Calculated properties

| crystal | symmetry | theory | result |
|---|---|---|---|
| HfNH | F$\bar{4}$3m | rev-vdW-DF2 | volume of the unit cell (Z = 4) 119.3 Å³ |
| rock-salt tin monosulfide | - | LAK | unit cell volume (Z = 4) 211.5 Å³ |
| NaSmP$_2$S$_6$ | P2$_1$/c | rVV10 | unit cell volume (40 atoms) 888.0 Å³; volume per atom 22.20 Å³ |
| C10H10F6IN2P | C2/m | r2SCAN+D4 | unit cell volume (Z = 2) 710.3 Å³; volume per atom 11.84 Å³ |
| Ni$_4$C | Pmma | r²SCAN | unit cell volume (Z = 2) 100.9 Å³; volume per atom 10.09 Å³ |
| brannerite-type MgV2O6 | C2/m | optB86b-vdW | cell volume V (Z = 2) 200.7 Å³ |
| carbon dioxide phase III | - | PBEsol+D3 | volume of the conventional unit cell (12 atoms) 157.5 Å³ |
| Sn$_2$GeC$_5$ | P3m1 | HISS | cell volume 97.53 Å³; number of formula units Z 1 |
| RbPrS$_2$ | R$\bar{3}$m | PET-OMat-S (machine-learned potential) | volume of the unit cell (hexagonal axes, 12 atoms) 363.9 Å³; volume per atom 30.33 Å³ |
| ZnGaSbTe | R3m | r2SCAN+rVV10 | unit cell volume (hexagonal axes, 12 atoms) 340.1 Å³; volume per atom 28.34 Å³ |
| In$_2$GeS | Pmn2$_1$ | PET-OMat-S (machine-learned potential) | unit cell volume 233.8 Å³; number of formula units Z 2; volume per atom 29.22 Å³ |
| Ca3NiAl3Si2 | P-62m | r2SCAN+rVV10 | unit cell volume 174.3 Å³; number of atoms in the cell 9 |
| Ni$_7$AuIn$_4$ | P$\bar{6}$m2 | r²SCAN | conventional cell volume (Z = 1) 174.1 Å³ |
| MoSiO$_5$ | P4/n | r2SCAN+U | unit cell volume (14 atoms) 170.9 Å³; volume per atom 12.21 Å³ |
| Pr$_2$OSe$_2$ | P2$_1$/c | r²SCAN | unit-cell volume 481.6 Å³; number of formula units Z 4; volume per atom 24.08 Å³ |
| Li$_3$MgSbO$_5$ | P$\bar{1}$ | r²SCAN | cell volume V 188.4 Å³; number of formula units Z 2; volume per atom 9.420 Å³ |
| ThCr2Si2-type ScCo$_2$Si$_2$ | - | r2SCAN+rVV10 | cell volume V (10 atoms) 133.1 Å³ |
| K2BaW2O8 | R-3m | HSE06 | cell volume V (hexagonal axes, 39 atoms) 695.5 Å³; volume per atom 17.83 Å³ |
| Cs$_2$ZnGe$_3$Se$_8$ | P2$_1$2$_1$2$_1$ | HSEsol | unit-cell volume (Z = 4) 1712 Å³ |
| Zr$_2$CSe MAX phase | P6$_3$/mmc | PBEsol | unit-cell volume 128.1 Å³; number of formula units Z 2 |
| LiRbKAs | F$\bar{4}$3m | PBEsol | volume of the conventional unit cell 504.1 Å³; number of formula units Z 4 |
| BaAl$_2$SiSe$_6$ | P1 | PBEsol | unit cell volume 257.4 Å³; number of formula units Z 1 |
| MgBeSi$_2$As$_4$ | I$\bar{4}$ | HSE03 | conventional cell volume (Z = 2) 337.8 Å³ |
| FeCo3Zn4 | P4/mmm | r²SCAN | unit cell volume 98.09 Å³; number of formula units Z 1 |